Computed values

compound  space group  theory  CIELAB lightness  a* coordinate in CIELAB color space  b*  C* (CIELAB color)
LuBe13  Fm-3c  r²SCAN  75  -1  4  4
Pd7AgAs2  I4/mmm  r²SCAN  77  2  1  2
Sc3CoRu2Sn3  P-62m  r²SCAN  74  2  -3  4
LaY3S4  Cmmm  r²SCAN  83  3  28  28
In5Ga2  P4/mbm  r²SCAN  97  0.00  0.00  0.00
Sr2Ca6PtAg  Fm-3m  r²SCAN  83  0.00  6  6
ZrPd5Au6  Immm  r²SCAN  80  2  0.00  2
Ta3Nb4Zn  P4/mmm  r²SCAN  81  0.00  8  8
Pd3Au2In2  C2/m  r²SCAN  78  5  6  7
Li8CdGa2  R-3m  r²SCAN  92  -13  47  49
Ta6WMo5  Immm  r²SCAN  76  3  1  3
La2B3C2  Cmmm  r²SCAN  68  0.00  -3  3